DFT results

r2SCAN+rVV10 gives stannite Cu2ZnSiTe4 in I-42m an electron density-of-states effective mass of 0.36 mₑ, an effective density of states for electrons at T = 300 K of 5.4e+18 per cm³, an energy separation between the two lowest conduction bands of 1.06 eV, an effective hole mass of 0.42 mₑ, an effective hole mass for density of states calculations of 0.95 mₑ and a valence band effective density of states Nv at 300 K of 2.3e+19 per cm³.
r2SCAN+rVV10 gives antiperovskite Rb3AuO in Pm-3m an electron density-of-states effective mass of 0.75 mₑ, an effective density of states for electrons at T = 300 K of 1.6e+19 per cm³, an energy separation between the two lowest conduction bands of 2.03 eV, an effective hole mass of 1.5 mₑ, an effective hole mass for density of states calculations of 6.0 mₑ and a valence band effective density of states Nv at 300 K of 3.7e+20 per cm³.
r2SCAN+rVV10 predicts that rhombohedral Rb2BeGeBr6 in R3, rhombohedral has an electron density-of-states effective mass of 0.48 mₑ, an effective density of states for electrons at T = 300 K of 8.4e+18 per cm³, an energy separation between the two lowest conduction bands of 1.29 eV, an effective hole mass of 2.2 mₑ, an effective hole mass for density of states calculations of 8.5 mₑ and a valence band effective density of states Nv at 300 K of 6.3e+20 per cm³.
DFT-r2SCAN gives rhombohedral GaCr3TiSe8 in R3m, rhombohedral an electron density-of-states effective mass of 0.67 mₑ, an effective density of states for electrons at T = 300 K of 1.4e+19 per cm³, a separation between the lowest conduction band and the next one of the same spin of 0.33 eV, an effective hole mass of 1.7 mₑ, an effective hole mass for density of states calculations of 3.0 mₑ and a valence band effective density of states Nv at 300 K of 1.3e+20 per cm³.